DFT results

Formula & Space group & Case & Method & Remark & Result \\
\hline
monolayer h-BN contacted by Pb(100) & - & - & r2SCAN+rVV10 & - & unrelaxed separation energy per unit area 0.262 J/m2; interfacial separation d$_{int}$ 3.669 Å; work function Φ of the contact 3.960 eV; sheet-induced vacuum level shift -0.359 eV \\
cubic manganese rhodium boride Mn$_2$Rh$_6$B & Fm$\bar{3}$m & - & r2SCAN & - & elastic stiffness constant C$_{11}$ 324 GPa; elastic stiffness constant C$_{12}$ 160 GPa; elastic stiffness constant C$_{44}$ 103 GPa \\
ThCo2GeC & Cmcm & - & r2SCAN & - & C-site V$_{zz}$ -2.40 ×10²¹ V/m²; η$_Q$(C) 0.36 \\
L12 LaPd$_3$ & Pm$\bar{3}$m & - & HSEsol & - & enthalpy of formation -0.97 eV per atom \\
trigonal MgZn$_3$SSe$_3$ & P3m1 & (11$\bar{2}$0) face, 7.9 Å thick & HSE06 & - & theoretical band gap 3.40 eV \\
tetragonal tantalum vanadium oxide Ta$_9$VO$_{25}$ & I$\bar{4}$ & holes in the valence band & HSE06+SOC & The holes are so heavy that they may hop rather than move in bands, which the calculation assumes & Seebeck coefficient at 300 K and a carrier concentration of 1e+18 cm⁻³ 679 uV/K; Seebeck coefficient at 300 K and a carrier concentration of 1e+19 cm⁻³ 480 uV/K; Seebeck coefficient at 300 K and a carrier concentration of 1e+20 cm⁻³ 284 uV/K; Seebeck coefficient at 300 K and a carrier concentration of 1e+21 cm⁻³ 112 uV/K \\
CaPd5P2 & Immm & - & r2SCAN & - & real part ε$_1$ of the complex permittivity for 633 nm light -1.1; imaginary part of the dielectric function at 633 nm 14 \\
triclinic C$_{20}$H$_{36}$Cl$_2$CuN$_{12}$O$_8$ & P$\bar{1}$ & - & r2SCAN+rVV10 & - & CBM effective mass 28.00 m_0 \\
MgCd2S3 & Immm & - & PBEsol & - & shear modulus (VRH average) 41.53 GPa; E$_{Hill}$ 106.7 GPa; Voigt-Reuss-Hill Poisson ratio ν$_{VRH}$ 0.285; polycrystalline longitudinal elastic wave velocity v$_l$ 5.243 km s⁻¹; isotropic aggregate V$_S$ 2.877 km s⁻¹ \\
tetragonal barium zirconium oxide BaZrO$_2$ & P4$_2$/mmc & - & r2SCAN & - & enthalpy of formation -2.84 eV per atom \\
tetragonal intermetallic Sc$_3$In$_2$Ga & P4/mmm & - & r2SCAN & - & B$_0$ 75 GPa \\
Ni$_3$C(11$\bar{2}$3)/FeAs$_2$(010) interface & - & - & r2SCAN+rVV10 & this method failed a lab check: work of separation & separation work 2.45 J/m2 \\
tetragonal sodium protactinium nitride NaPaN$_2$ & I4$_1$/amd & - & r2SCAN & - & net magnetic moment μ 0.00 μB/atom \\
trigonal scandium nitride Sc$_3$N$_2$ & P$\bar{3}$m1 & (10$\bar{1}$0) face, outermost layer half a layer of Sc, subsurface ScN & r2SCAN & - & E$_{vac}$ − E$_F$ 3.39 eV \\
NaBaFeCmO6 & F-43m & - & HSE06 & - & magnitude of the largest Cm magnetic moment within an atomic sphere 5.17 μ_B; max. abs. magnetic moment per Fe atom (within atomic spheres) 3.71 μ_B; max. abs. magnetic moment per O atom (within atomic spheres) 0.13 μ_B \\
orthorhombic tin lead silicide SnPb$_5$Si$_2$ & Amm2 & - & HISS & - & theoretical band gap 0.00 eV \\
Mg3Rh5Si2 & P4/mbm & - & r2SCAN & - & DOS at the Fermi level 0.31 per eV per atom \\
monoclinic intermetallic TiTaMo & C2/m & - & r2SCAN & metallic, and in good metals electrons carry most of the heat & bulk modulus divided by modulus of rigidity 2.58; longitudinal sound velocity 5.17 km s⁻¹; transverse wave speed c$_T$ 2.61 km s⁻¹; average elastic wave velocity v$_m$ 2.93 km s⁻¹; Debye characteristic temperature 341 K; theoretical minimum κ$_L$ 0.88 W/(m·K) \\
hexagonal intermetallic Zr$_2$Fe$_3$Co & P6$_3$/mmc & - & r2SCAN & - & distance between the nearest iron and cobalt atoms 2.50 Å; distance between the nearest zirconium and iron atoms 2.91 Å \\
InTe2Se & P21/m & - & r2SCAN+rVV10 & - & energy cost of the most favourable interchange of two atoms of different species 0.88 eV \\
Ti4C3N & Pm-3m & - & r2SCAN & - & average on-site force constant of Ti 267 N/m; average on-site force constant of C 261 N/m; average on-site force constant of N 226 N/m \\
MgGe2O5 & P-1 & Cr on Mg's site & r2SCAN with HSE06 band edges & further charges may be stable & PL band width W(300 K) for electron capture by the +2 state 0.66 eV \\
tetragonal intermetallic CaPt$_2$Zn$_2$ & I4/mmm & - & r2SCAN & - & Fermi-level DOS including spin-orbit effects 0.27 per eV per atom; E$_{coh}$ with spin-orbit coupling 3.80 eV per atom \\
triclinic Rb$_4$SnGeTe$_6$ & P1 & - & r2SCAN+rVV10 & - & enthalpy of formation -0.79 eV per atom \\